{"compound": "HfMoSn", "space_group": "#107", "method": "r2SCAN", "interband onset [eV]": 0.53, "sunlight absorbed by an opaque piece [%]": 45, "daylight through a 10 nm film [%]": 15, "width of hyperbolic range [eV]": 0.00, "mean interband ε2 from 800 to 2500 nm": 23}
{"compound": "LiSi", "space_group": "I41/a", "method": "r2SCAN", "interband onset [eV]": 0.64, "sunlight absorbed by an opaque piece [%]": 51, "daylight through a 10 nm film [%]": 17, "width of hyperbolic range [eV]": 0.00, "mean interband ε2 from 800 to 2500 nm": 7.0}